First-principles data

At the r²SCAN level, NaCu3MnS4 (P-43m) shows a reflectance (λ = 450 nm) of 28 %, a reflectance (λ = 550 nm) of 17 %, a reflectance (λ = 633 nm) of 15 % and a reflectance (λ = 650 nm) of 16 %.
At the r²SCAN level, Nb2Co3Ge (P63/mmc) shows a reflectance (λ = 450 nm) of 53 %, a reflectance (λ = 550 nm) of 56 %, a reflectance (λ = 633 nm) of 58 % and a reflectance (λ = 650 nm) of 58 %.
According to r²SCAN, Ca3Pt8Bi (R3m) has a reflectance (λ = 450 nm) of 54 %, a reflectance (λ = 550 nm) of 56 %, a reflectance (λ = 633 nm) of 55 % and a reflectance (λ = 650 nm) of 55 %.
According to r²SCAN, Ca5LaGa6 (Cmmm) has a reflectance (λ = 450 nm) of 60 %, a reflectance (λ = 550 nm) of 57 %, a reflectance (λ = 633 nm) of 63 % and a reflectance (λ = 650 nm) of 63 %.
According to r²SCAN, ZnIn2Ga6 (P2/m) has a reflectance (λ = 450 nm) of 86 %, a reflectance (λ = 550 nm) of 85 %, a reflectance (λ = 633 nm) of 85 % and a reflectance (λ = 650 nm) of 85 %.
According to r²SCAN, La2Rh4Bi3 (Cmce) has a reflectance (λ = 450 nm) of 48 %, a reflectance (λ = 550 nm) of 47 %, a reflectance (λ = 633 nm) of 50 % and a reflectance (λ = 650 nm) of 51 %.
At the r²SCAN level, ZrVAl (P4mm) shows a reflectance (λ = 450 nm) of 53 %, a reflectance (λ = 550 nm) of 53 %, a reflectance (λ = 633 nm) of 57 % and a reflectance (λ = 650 nm) of 57 %.
According to r²SCAN, InRh4S8 (F-43m) has a reflectance (λ = 450 nm) of 41 %, a reflectance (λ = 550 nm) of 41 %, a reflectance (λ = 633 nm) of 36 % and a reflectance (λ = 650 nm) of 36 %.